PdPb2LiO6 (space group P21/c) by r2SCAN -> calculated band gap with SOC 0.00 eV
BaSrCu2Sb2 (space group P-3m1) by r2SCAN+rVV10 -> calculated band gap with SOC 0.00 eV
Zr2TaMo3 (space group R-3m) by r2SCAN -> calculated band gap with SOC 0.00 eV
Ba7SrPb6Ti2O24 (space group R3) by HSE06 -> calculated band gap with SOC 1.64 eV, ρ 7.87 g/cm³, energy relative to competing phases 22 meV atom⁻¹
AgTl3Na4O8 (space group C2/m) by HSE06 -> calculated band gap with SOC 2.04 eV
SnNbHf (space group P4/nmm) by r2SCAN -> calculated band gap with SOC 0.00 eV
Ti3TeS5 (space group P3m1) by HSE06 -> calculated band gap with SOC 0.00 eV
PtCo2Se6 (space group C2/m) by r2SCAN+rVV10 -> calculated band gap with SOC 0.00 eV
Nb8Ba8K8TeS31 (space group Pm) by HSEsol -> calculated band gap with SOC 2.84 eV, ρ 3.43 g/cm³, energy relative to competing phases 12 meV atom⁻¹
AuCuRhMg (space group F-43m) by r2SCAN -> calculated band gap with SOC 0.00 eV
Au3Sr2 (space group Immm) by r2SCAN -> calculated band gap with SOC 0.00 eV
Ba4SeSI2 (space group P2/m) by r2SCAN+rVV10 -> calculated band gap with SOC 0.00 eV
Sn2PdLaCa (space group C2/m) by r2SCAN -> calculated band gap with SOC 0.00 eV
SnSc6Ge2Se3 (space group C2/m) by HSE06 -> calculated band gap with SOC 0.00 eV
Zn3Pt2Sc3 (space group P-62m) by r2SCAN -> calculated band gap with SOC 0.00 eV
Zn0.625Mg0.375GeAs2 (space group I-42d), random mixed crystal by HSE06 -> calculated band gap with SOC 1.10 eV, calculated band-gap bowing 0.22 eV
Sn2ZnY (space group P4/nmm) by r2SCAN -> calculated band gap with SOC 0.00 eV
SnNiMg (space group Pnma) by r2SCAN -> calculated band gap with SOC 0.00 eV